Pnnm Bi2O2S(021) on P-3m1 La2O3(01-11) by r2SCAN+rVV10 => separation work 0.824 J/m^2, d_min (film–substrate) 2.27 Å, interface dipole 0.860 eV
Ca3Tl2Cl8 (C2/m) by r2SCAN+rVV10 => average net Bader charge per Tl atom 0.78 e, average net Bader charge per Ca atom 1.59 e, average net Bader charge per Cl atom -0.79 e
rock-salt stannous telluride by the study of doping limits (r2SCAN, against HSE06's band edges) => n-type doping limit below the CBM 0.38 eV
SnAu3Pd12 (P4/mmm) by r²SCAN => shortest Pd–Au bond length 2.79 Å, shortest Pd–Pd bond length 2.79 Å, shortest Pd–Sn bond length 2.79 Å
CuMgCa3 (P2_1/m) by r²SCAN => absorption cross section per unit volume of a small sphere in water from 400 to 700 nm 62 μm²/μm³, absorption cross section per unit volume of a small sphere in water from 700 to 1350 nm 3.9 μm²/μm³
SrSe3 (Aea2) by r2SCAN+rVV10 => average volume per atom 28.3 Å³/atom
romarchite (tin(II) oxide) by r2SCAN+rVV10 => zz component of the Sn electric-field-gradient tensor in its principal axis system -18.9 ×10²¹ V/m², (V_xx − V_yy)/V_zz at the Sn site 0.00, (V_xx − V_yy)/V_zz at the O site 0.00, O quadrupolar coupling magnitude 0.089 MHz, O NQR frequency ν_NQR (highest line) 0.027 MHz
cerous phosphate (P2_1/c) by PBEsol => second-order elastic constant C33 180 GPa, second-order elastic constant C44 49.3 GPa, second-order elastic constant C66 44.8 GPa
BiRhY (Pnma) by r²SCAN => shortest Rh–Bi bond length 2.70 Å, shortest Y–Rh bond length 3.01 Å
ScZnKS3 (Cmcm) by r²SCAN => potassium 3p occupation number per atom 6.0, VBM-referenced center of mass of the occupied K 3p partial DOS -13.16 eV, zinc 3d occupation number per atom 10, VBM-referenced center of mass of the occupied Zn 3d partial DOS -6.30 eV, scandium 3d occupation number per atom 1.6, sulfur 3p occupation number per atom 5.0
Ta3InC2 (P63/mmc) by r²SCAN => (ρλ)_max (worst transport axis) 87.5 ×10⁻¹⁶ Ω m²
ordered Hf0.5Ti2.5C2 (C2/m) by r²SCAN => zz component of the Hf electric-field-gradient tensor in its principal axis system 3.07 ×10²¹ V/m², (V_xx − V_yy)/V_zz at the Hf site 0.21, Hf quadrupolar coupling magnitude 250 MHz, Hf NQR frequency ν_NQR (highest line) 53.3 MHz